Calculated properties

r2SCAN+rVV10 with HSE06 band edges gives Vac_Zn in orthorhombic CsTmZnTe3 (space group No. 63) (in the growth that favours it most) (remark: further charges may be stable) a formation energy in the +2 charge state with the Fermi level at the valence band maximum of 1.70 eV, a formation energy in the -1 charge state with the Fermi level at the valence band maximum of 1.48 eV and a formation energy in the -2 charge state with the Fermi level at the valence band maximum of 2.15 eV.